First-principles data

Crystal & Symmetry & System & Functional & Remark & Result & experiment \\
\hline
Tb$_3$Cu$_3$Sb$_4$ & I$\bar{4}$3d & Cu$_{\mathrm{i}}$ & r2SCAN with HSE06 band edges & 4f levels left out & E(+1/0) - E$_{VBM}$ 0.57 eV; E$_{CBM}$ - E(+1/0) 0.01 eV & - \\
Cu$_3$VO$_6$ & P$\bar{1}$ & - & r2SCAN & - & volume per atom 11.1 A^3/atom & - \\
ordered KHg$_{0.5}$Cd$_{0.5}$Br$_3$ & R3 & - & r2SCAN+rVV10 & - & bromine 4p occupation number per atom 5.6; occupied Br 4p band centre relative to the VBM -1.42 eV & - \\
FrYSe$_2$ & R$\bar{3}$m & - & r2SCAN+rVV10 shifted to the HSE06 gap & - & n(0) 2.31; ion-clamped dielectric constant 5.34; optical constant n at 589 nm 2.47; optical anisotropy Δn in the long-wavelength limit 0.040; birefringence value (Δn) at λ = 589 nm 0.049; Abbe's number 10 & - \\
Ni$_5$B$_2$ & Cmmm & - & PBEsol & - & calculated band gap 0.00 eV & - \\
LaZnAl & C2/m & - & r2SCAN & metallic, and in good metals electrons carry most of the heat & electronic thermal conductivity κ$_e$ at room temperature estimated using the Wiedemann-Franz law 11 W/m·K; Pugh's ratio B/G 1.40; compressional wave velocity 4.44 km/s; transverse acoustic velocity 2.68 km/s; average sound speed v$_{avg}$ 2.97 km/s; Debye temperature T$_D$ 310 K; κ$_{min}$ 0.67 W/m·K & - \\
CuMgPuSe3 & P21/m & - & r2SCAN & - & fully spin-polarised energy range at the top of the valence band 0.21 eV; opposite-spin conduction band edge above the CBM 1.04 eV & - \\
TaV3Si2C2 & P3m1 & - & PBEsol & - & softest optical mode frequency at q = 0 (negative if unstable) 111.7 cm-1; e-ph resistivity at room temperature (I ∥ ab) 25.18 micro-ohm cm; phonon-limited resistivity along the c axis at room temperature 37.46 micro-ohm cm; total EPC strength λ 0.429; electron mean free path at room temperature 5.696 nm & - \\
baddeleyite-type TiO$_2$ & - & Ti$_{\mathrm{i}}$, in the growth that favours it most & r2SCAN with HSE06 band edges & further charges may be stable & ΔE$_f$(q = +4) with the Fermi energy at the VBM -7.05 eV; ΔE$_f$(q = +3) with the Fermi energy at the VBM -4.96 eV & - \\
Co$_3$NiAl$_4$ & P4/mmm & - & r2SCAN + spin-orbit coupling & - & orbital moment of Ni for a-axis magnetisation 0.007 Bohr magnetons; orbital contribution to the Ni magnetic moment with spins oriented along the c axis 0.001 Bohr magnetons & - \\
FeGa$_3$ & P4$_2$/mnm & Si$_{\mathrm{Ga}}$, site 8j at 0.34 0.34 0.26, in the growth that favours it most & r2SCAN with HSE06 band edges & - & midgap formation energy 0.16 eV & - \\
Li$_6$ReO$_6$ & P$\bar{1}$ & - & r2SCAN shifted to the HSE06 gap & - & calculated optical absorption onset relative to E$_g$ 0.10 eV; absorption threshold for vertical transitions at α = 10 μm⁻¹ 1.78 eV; direct optical absorption coefficient α at λ = 589 nm 13 per μm; ideal solar cell efficiency η (thickness L = 0.5 μm, direct absorption) 16.3 % & - \\
rhombohedral GeTe & - & +4.5% shear strain between [1-100] and [11-20] & HSE06 & - & calculated band gap 0.31 eV & unstrained GeTe (R3m): optical gap 0.8 eV (crystalline, approximate absorption edge, probably Burstein-shifted above the true gap) \\
La3Ga3Si & Imm2 & - & r2SCAN & - & ⟨V$_{Bader}$⟩(La) 26.0 Å³; ⟨V$_{Bader}$⟩(Ga) 26.0 Å³; ⟨V$_{Bader}$⟩(Si) 24.7 Å³ & - \\
columbite-type ZnV$_2$O$_6$ & - & - & r2SCAN & - & electron Fröhlich coupling constant 3.53; electron polaron binding energy E$_p$ 265 meV; effective LO phonon energy ħω_LO 72 meV & - \\
AgNb3O8 & Ibam & - & r2SCAN & - & electron Fröhlich coupling constant 2.79; electron polaron binding energy E$_p$ 191 meV; electron polaron mass 3.5 m_e; Fröhlich electron-phonon coupling parameter for holes 4.16; E$_b$ (hole polaron) 290 meV; m$_{pol}$ (holes) 13 m_e & - \\